Task: estimate the r²SCAN result for BaCaAg (space group Pnma, No. 62).
Answer: unit cell volume 446.4 Å³, number of atoms in the cell 12 and volume per atom 37.20 Å³

Q: What does rev-vdW-DF2 give for PbBr3 (space group C2/m, No. 12)?
A: The volume of the unit cell is 556.2 Å³ and the number of formula units Z is 4.

Task: estimate the LDA result for Al3BP4 (space group Pmm2, No. 25).
Answer: cell volume (Z = 1) 141.2 Å³

Task: estimate the PBEsol result for Y3PdAg2 (space group P4/mmm, No. 123).
Answer: volume of the unit cell 133.2 Å³ and number of formula units Z 1

Task: estimate the r²SCAN result for Mn2Pd4InSn (space group R-3m).
Answer: unit cell volume (hexagonal axes) 390.2 Å³, number of atoms in the cell 24 and volume per atom 16.26 Å³

Task: estimate the MS2 result for Tl2Hg3Te4 (space group C2/c, No. 15).
Answer: conventional cell volume (Z = 4) 1129 Å³ and volume per atom 31.37 Å³

Q: What does r²SCAN give for Co3CuO (space group Pm-3m, No. 221)?
A: The unit cell volume is 52.60 Å³ and the number of atoms in the cell is 5.

Q: What does MACE-MPA-0 (machine-learned potential) give for alpha-Sc?
A: The unit cell volume (2 atoms) is 48.63 Å³ and the volume per atom is 24.32 Å³.

Task: estimate the PET-OMat-S (machine-learned potential) result for YAu4In (space group Cmmm, No. 65).
Answer: volume of the unit cell (Z = 2) 257.0 Å³

Q: What does PBE give for Hf3SnO8 (space group I-42m, No. 121)?
A: The unit cell volume is 274.0 Å³ and the number of formula units Z is 2.

Q: What does r2SCAN+SOC give for La3P2S (space group P-3m1, No. 164)?
A: The conventional cell volume (6 atoms) is 163.0 Å³.

Q: What does HSE06 give for cubic perovskite BaMoO3 (space group Pm-3m, No. 221)?
A: The unit cell volume (5 atoms) is 64.65 Å³.